## Yb2CdPb (Fm-3m)
DFT-r2SCAN results
volume-normalised absorption cross-section of a small spherical particle in water over 400–700 nm: 14 μm²/μm³
volume-normalised absorption cross-section of a small spherical particle in water over 700–1350 nm: 4.5 μm²/μm³

## Sr2LaFeO6 (Fm-3m)
r2SCAN+SOC results
remark: not the ground state
max. atomic spin moment ms: 2.641 μB
highest atom-resolved orbital moment mL in absolute value: 0.004 μB

## Ba3IrIn3 (C2/m)
DFT-r2SCAN results
calculated E_gap: 0.00 eV

## TiZrCGe (P-6m2)
DFT-r2SCAN results
bulk resistivity at room temperature: 31.6 μΩ cm

## HfO2 (Pca21), Sc substituting for Hf (ScHf)
DFT-HSE06 results
remark: the host may rearrange around Sc_Hf(+1)
E(0/+1) - E_VBM: 0.51 eV
E_CBM - E(0/+1): 5.58 eV

## Sc6Sb3As2Se (C2/m)
DFT-r2SCAN results
D(EF) with spin-orbit interaction: 0.23 per eV per atom

## HfNbMoAl (F-43m)
DFT-HSE06 results
calculated E_gap: 0.00 eV

## PrNi5Sn (P63/mmc)
DFT-r2SCAN results
number of electrons in occupied 5d states per Pr atom: 2.6
centroid of the occupied Pr 5d PDOS (EF = 0): -2.93 eV
number of electrons in occupied 3d states per Ni atom: 8.9
centroid of the occupied Ni 3d PDOS (EF = 0): -1.86 eV
number of electrons in occupied 5s states per Sn atom: 1.4
centroid of the occupied Sn 5s PDOS (EF = 0): -8.24 eV

## Nb2Ti2CN (Pm)
DFT-PBEsol results
remark: doubtful: it relaxed to a cell whose proportions differ from the given one's by over 8%
lowest zone-center optical phonon frequency (negative if imaginary): 87.52 cm⁻¹
electron-phonon mass enhancement parameter λ: 0.397
electron mean free path at 300 K: 4.154 nm

## Cu2MnTiS4 (Fmm2), lattice parameters set to Cu2MnZrS4 values
HISS results
max. atomic spin moment ms: 4.573 μB

## Ti(SeO3)2 (P21/c), electrons
HSE06 with spin–orbit coupling results
highest power factor normalised by the relaxation time at 300 K: 17 ×10¹⁰ W/(m K² s)
highest power factor normalised by the relaxation time at 600 K: 29 ×10¹⁰ W/(m K² s)
highest power factor normalised by the relaxation time at 900 K: 31 ×10¹⁰ W/(m K² s)

## cubic ZrOS (110) on cubic GaAs (110)
r2SCAN+rVV10 with HSE06 band edges results
hole barrier from ZrOS into GaAs: -2.03 eV
electron barrier from GaAs into ZrOS: 0.14 eV

## NbCu2Zn (P4/mmm)
DFT-r2SCAN results
electric field gradient Vzz at Nb: -2.56 ×10²¹ V/m²
Nb-site field-gradient asymmetry parameter: 0.00
absolute value of the nuclear quadrupole coupling constant of niobium: 19.8 MHz
highest NQR transition frequency for Nb: 3.30 MHz
electric field gradient Vzz at Cu: -0.17 ×10²¹ V/m²
Cu-site field-gradient asymmetry parameter: 0.00

## BaCu2GeS4 (P3121)
DFT-r2SCAN results
cV(298 K): 0.394 kJ/(kg K)

## TiPt3S3Se5 (Pm)
HSE06+D3(BJ) results
volume per atom: 19.4 A^3/atom

## Nb2Mn3Ni (P63/mmc)
DFT-r2SCAN results
bulk elastic modulus: 134 GPa

## PtBr2Cl2 (Cmmm)
r2SCAN with spin–orbit coupling results
valence-band spin splitting Δv: 0.00 meV
coefficient α of the SOC-induced valence-band spin splitting: 0.00 eV Å
energy separation of the spin-split conduction bands: 0.00 meV
conduction-band spin-splitting constant α: 0.00 eV Å

## SrNiAs2 (Cmcm)
DFT-r2SCAN results
ε2^inter(0.5 eV): 59
ε2^inter(0.75 eV): 35
ε2^inter(1 eV): 23
ε2^inter(1.25 eV): 17
ε2^inter(1.5 eV): 16
ε2^inter(2 eV): 12

## HfAg2 (P4/nmm), at 7.5 GPa
rev-vdW-DF2 results
volume per atom: 17.7 A^3/atom

## LaNbB4 (P6/mmm)
DFT-r2SCAN results
density of electronic states at εF: 0.16 per eV per atom

## YCrSe3 (Pnma)
DFT-r2SCAN results
energy above hull (E_hull): 55 meV atom⁻¹
energy of cohesion: 4.50 eV/atom
theoretical density: 5.82 g/cc

## rock-salt YP, mobile holes (h⁺)
HSE06 with spin–orbit coupling results
Seebeck coefficient α for a doping density of 1e+18/cm³ at 900 K: -20 μV/K
Seebeck coefficient α for a doping density of 1e+19/cm³ at 900 K: -19 μV/K
Seebeck coefficient α for a doping density of 1e+20/cm³ at 900 K: -6 μV/K
Seebeck coefficient α for a doping density of 1e+21/cm³ at 900 K: 52 μV/K

## Mn6CoRh (P4/mmm)
DFT-r2SCAN results
electric field gradient Vzz at Co: 1.04 ×10²¹ V/m²
Co-site field-gradient asymmetry parameter: 0.00
absolute value of the nuclear quadrupole coupling constant of cobalt: 10.6 MHz
highest NQR transition frequency for Co: 2.27 MHz
electric field gradient Vzz at Rh: -1.18 ×10²¹ V/m²
Rh-site field-gradient asymmetry parameter: 0.00

## LiH2C5O4 (P-1), temp. 300 K
DFT-r2SCAN results
median speed of the phonons responsible for heat conduction along the hardest heat-flow direction: 1.2 km/s
κ-weighted median phonon lifetime for transport along the least conductive direction: 4.4 ps